cubic CsAu(110)/orthorhombic AlInN2(100) [wurtzite (11-20)] interface by r²SCAN+rVV10 => work per unit area to separate the interface into two free surfaces 0.731 J/m2, smallest cross-interface atomic separation 2.46 Å, interfacial dipole shift -2.75 eV
NbNiTe5 (space group Cmcm) by r²SCAN+rVV10 => shear modulus G 18.3 GPa, modulus of elasticity 47.2 GPa, Poisson's coefficient ν 0.29, ρ_calc 7.04 g/cm³, bulk modulus of elasticity 31.8 GPa, universal elastic anisotropy (AU) 7.0
Ga3O3(AsO4) (space group R3m) by r2SCAN => avg. on-site spring constant k of Ga 306 N/m, avg. on-site spring constant k of As 839 N/m, avg. on-site spring constant k of O 289 N/m
Sr2Rh12As7 (space group P-6) by r2SCAN => ρλ along the worst axis 33.6 ×10⁻¹⁶ Ω m²
Ag2SnTe2S (space group Cmc21) by HSE06 => theoretical band gap Eg 0.58 eV
Mo2Ir3Au3 (space group Pmmn) by SOGGA11 => average DOS within approximately ±0.4 eV of the Fermi level 0.824 states/eV per atom
BaBi(CO3)2 (space group C2/c) by r2SCAN => spectral reflectance R(λ) at 450 nm 9 %, spectral reflectance R(λ) at 550 nm 36 %, spectral reflectance R(λ) at 633 nm 38 %, spectral reflectance R(λ) at 650 nm 38 %
cubic Ge(100) on orthorhombic perovskite BaTiO3(100) by r²SCAN+rVV10 with HSE06 band edges => valence-band offset (film minus the substrate) 3.21 eV, conduction-band offset (film minus the substrate) 0.37 eV; vs measured: the interface of Ge with BaTiO3: conduction band offset 0.1 eV (in size, approximate; epitaxial a-axis film on Ge with half-monolayer Sr template)